Q: What does WC give for cubic MgRhNiIn in F-43m, no. 216?
A: The lowest ω_opt(Γ) (< 0 if imaginary) is 141.0 cm^-1.

Q: What does PBEsol give for VPd2Zn in P4/mmm?
A: The lowest ω_opt(Γ) (< 0 if imaginary) is 110.1 cm^-1, the ρab (phonon-limited, 300 K) is 18.39 uOhm cm, the e-ph resistivity at 300 K (I ∥ c) is 10.96 uOhm cm and the electronic MFP λe (T = 300 K) is 9.198 nm.

Q: What does PBEsol give for orthorhombic Hf2Ta2CN3 in Cmmm, no. 65?
A: The lowest ω_opt(Γ) (< 0 if imaginary) is 75.31 cm^-1.

Task: estimate the PBEsol result for TiTa4 in R-3m (-2.4% biaxial strain in the (0001) plane).
Answer: lowest ω_opt(Γ) (< 0 if imaginary) 98.69 cm^-1

Task: estimate the HSE06 result for orthorhombic Zn4STe3 in Amm2, no. 38.
Answer: lowest ω_opt(Γ) (< 0 if imaginary) 45.71 cm^-1

Task: estimate the SevenNet-0 (machine-learned potential) result for MgHg5SSe5 in Cm.
Answer: lowest ω_opt(Γ) (< 0 if imaginary) 14.28 cm^-1

Task: estimate the HSE06 result for hexagonal monocalcium aluminate in P6322, no. 182.
Answer: lowest ω_opt(Γ) (< 0 if imaginary) -175.1 cm^-1

Task: estimate the PET-OMat-S (machine-learned potential) result for orthorhombic Mn4GaAl in Cmmm, no. 65 (ε_biax = -3.6% in the (001) plane, all other strains zero).
Answer: lowest ω_opt(Γ) (< 0 if imaginary) 227.3 cm^-1

Task: estimate the PBEsol result for trigonal Hg3Zn3SeTe5 in P3m1, no. 156.
Answer: lowest ω_opt(Γ) (< 0 if imaginary) 16.72 cm^-1, average lattice thermal conductivity at 300 K 0.813 W/m-K, lattice thermal conductivity perpendicular to the c axis at 300 K 0.986 W/m-K and average lattice thermal conductivity of the isotopically pure crystal at 300 K 0.820 W/m-K

Task: estimate the PET-OMAD-S (machine-learned potential) result for GaAl7P2As6 in Pm.
Answer: lowest ω_opt(Γ) (< 0 if imaginary) 55.37 cm^-1

Task: estimate the r2SCAN result for rhombohedral In5N2As3 in R3m, no. 160 (at p = 3 GPa).
Answer: lowest ω_opt(Γ) (< 0 if imaginary) 27.71 cm^-1

Q: What does r2SCAN give for tetragonal Sr2CuZnO4 in P4/mmm, no. 123 (-1% biaxial strain parallel to (001))?
A: The lowest ω_opt(Γ) (< 0 if imaginary) is 69.63 cm^-1.

Q: What does r2SCAN give for CsRbK2ZnAs2 in R3m?
A: The lowest ω_opt(Γ) (< 0 if imaginary) is 28.56 cm^-1.

Q: What does r2SCAN give for monoclinic magnesium tetraphosphide in P21/c, no. 14 (at p = 10 GPa)?
A: The lowest ω_opt(Γ) (< 0 if imaginary) is 133.8 cm^-1.

Q: What does r2SCAN give for rhombohedral Cu5Ge in R32, no. 155 (ε_biax = +2.4% in the (0001) plane, all other strains zero)?
A: The lowest ω_opt(Γ) (< 0 if imaginary) is 100.9 cm^-1.

Q: What does SevenNet-0 (machine-learned potential) give for tetragonal Cu2InGaSe4 in I-4, no. 82?
A: The lowest ω_opt(Γ) (< 0 if imaginary) is 49.62 cm^-1.

Q: What does r2SCAN give for Mg2BeSe3 in Cc?
A: The lowest ω_opt(Γ) (< 0 if imaginary) is 68.59 cm^-1.

Q: What does r2SCAN give for Ga6AlAs7 in R3m?
A: The lowest ω_opt(Γ) (< 0 if imaginary) is 36.33 cm^-1, the average lattice thermal conductivity at 300 K is 33.33 W/m-K, the lattice thermal conductivity perpendicular to the c axis at 300 K is 36.74 W/m-K, the c-axis lattice thermal conductivity at 300 K is 26.52 W/m-K and the average lattice thermal conductivity of the isotopically pure crystal at 300 K is 33.99 W/m-K.

Q: What does PBEsol give for tetragonal Ti2Co5NiAl4 in I4/mmm, no. 139?
A: The lowest ω_opt(Γ) (< 0 if imaginary) is 139.2 cm^-1.

Task: estimate the MACE-MPA-0 (machine-learned potential) result for rhombohedral Ag2Cu3 in R-3m, no. 166.
Answer: lowest ω_opt(Γ) (< 0 if imaginary) 71.23 cm^-1

Task: estimate the PBEsol result for Y5NiSe4 in I4/m.
Answer: lowest ω_opt(Γ) (< 0 if imaginary) 77.99 cm^-1

Q: What does HSE06 give for tetragonal Nb2Pb in I4/mmm, no. 139?
A: The lowest ω_opt(Γ) (< 0 if imaginary) is 139.6 cm^-1.

Q: What does PBEsol give for hexagonal Mg3PtGa3Ge2 in P-62m, no. 189?
A: The lowest ω_opt(Γ) (< 0 if imaginary) is 79.64 cm^-1, the ρab (phonon-limited, 300 K) is 16.28 uOhm cm, the e-ph resistivity at 300 K (I ∥ c) is 10.05 uOhm cm, the λ is 0.241 and the electronic MFP λe (T = 300 K) is 17.72 nm.

Q: What does MACE-MPA-0 (machine-learned potential) give for trigonal ZnNbF6 in P312, no. 149?
A: The lowest ω_opt(Γ) (< 0 if imaginary) is 99.15 cm^-1.